At the r2SCAN0, of the electrons alone, at long wavelengths level, Ruddlesden–Popper Zr2Ba3O7 shows a birefringence of 0.013 and a n of 1.965. At the r²SCAN level, MnP-type ZrTe (absolute temperature 600 K) shows a median heat-carrier MFP of 14 nm, a v_median of heat-carrying phonons of 2.3 km s⁻¹ and a median lifetime of the phonons responsible for heat conduction of 5.4 ps. According to r2SCAN+rVV10, P63/mmc LiNbO2(0001) on P42/mnm GeO2(101) has a shortest interfacial contact distance of 1.94 Å. At the HSE06 level, trigonal CoEuTeO6 (#163) shows a calculated bandgap energy of 2.75 eV. At the r²SCAN level, rhombohedral AgIr3Sc4 (#166) shows a mean net atomic charge of Sc from Bader analysis of 1.61 e, a mean net atomic charge of Ir from Bader analysis of -1.87 e and a mean net atomic charge of Ag from Bader analysis of -0.83 e. At the HSE06 level, TiCl3 (C2/c) shows a calculated bandgap energy of 2.56 eV. According to r²SCAN, CsPb(BF4)Cl2 (P-4m2) has an in-plane electron effective mass m*ab of 0.87 m₀ and a c-axis electron effective mass of 1.8 m₀. At the r²SCAN level, orthorhombic Li2B2S5 (#63) shows an E_form of -0.82 eV per atom. According to r²SCAN, trigonal In2Zn2Au4Ca3 (#164) has an unscreened free-electron (Drude) plasma energy of 5.07 eV, a minimum unscreened plasma energy over polarizations of 4.06 eV, an energy of the lowest-lying plasmon of 8.89 eV, a plasmonic figure of merit −ε′/ε″ at 633 nm of 0.45, a solar absorptance at zero transmittance of 34 % and a daylight transmission at 10 nm thickness of 28 %. At the r²SCAN level, cubic AuRuNb6 (#200) shows a compression modulus of 208 GPa. According to HSE06, a nitrogen-site vacancy in monoclinic Ga7BN8 (#8) (Wyckoff site 4b, x = 0.08, y = 0.28, z = 0.53) (remark: further charges may be stable) has a (2+/+) double donor level above the valence band of 0.36 eV and a (2+/+) double donor level below the conduction band of 3.06 eV. According to r²SCAN, orthorhombic Co4CaSr3N4 (#47) has a compression modulus of 93 GPa.